{"compound": "wurtzite ZnTe", "space_group": "P6_3mc", "system": "holes", "method": "PBEsol on HSE06 bands + SOC", "density of states mass of all valleys at 300 K [m_e]": 0.43, "effective density of states at 300 K [×10¹⁹ per cm³]": 0.72, "modelled Seebeck coefficient at 1e18 per cm3 at 300 K [μV/K]": 370, "modelled highest power factor at 300 K [μW/(cm K²)]": 9.3, "electronic permittivity": 7.50, "static permittivity": 9.8}
{"compound": "ordered Mg0.125Zn0.875Se", "space_group": "F-43m", "system": "electron carriers", "method": "PBEsol on HSE06 bands", "density of states mass of all valleys at 300 K [m_e]": 0.14, "effective density of states at 300 K [×10¹⁹ per cm³]": 0.13, "modelled Seebeck coefficient at 1e18 per cm3 at 300 K [μV/K]": -220, "modelled highest power factor at 300 K [μW/(cm K²)]": 5.0, "electronic permittivity": 5.90, "static permittivity": 9.0}